- stannite Cu2SiTe4Zn, Li incorporated on the Zn sublattice: HSE transition level above valence band (0/-1) 0.04 eV, transition level below conduction band (0/-1) 1.10 eV
- Ba2CaMg3 (P4/mmm): r²SCAN states at the Fermi level 0.77 per eV per atom
- Ce2N2Te (I4/mmm): r²SCAN electrons per atom (filled shells, Ce 5d) 1.9, band centre from the valence band top (filled shells, Ce 5d) -3.04 eV, electrons per atom (filled shells, Ce 4f) 1.0, band centre from the valence band top (filled shells, Ce 4f) -1.44 eV, electrons per atom (filled shells, N 2p) 3.7, band centre from the valence band top (filled shells, N 2p) -2.29 eV
- Co4Fe4Ga2TiZn (112) surface (I-4m2): r²SCAN surface energy 2.11 J/m²
- As2CaHfO8 (I-4m2): HSE computed least direct gap 5.70 eV, computed band gap with spin-orbit coupling 5.70 eV, computed least direct gap with spin-orbit coupling 5.70 eV
- α-B3LaO6, absolute temperature 600 K: r²SCAN median speed (heat carriers along the worst direction) 2.4 km/s, median lifetime (heat carriers along the worst direction) 2.6 ps
- Ba2CuSi2O7 (C2/c): r²SCAN+U nearest neighbours (Si–O) 1.60 Å, nearest neighbours (Cu–O) 1.94 Å, nearest neighbours (Ba–O) 2.63 Å
- AlAuC2Sc4 (P-6m2): r²SCAN mean Bader basin volume (Sc) 10.7 Å³, mean Bader basin volume (Au) 27.7 Å³, mean Bader basin volume (Al) 31.5 Å³, mean Bader basin volume (C) 17.7 Å³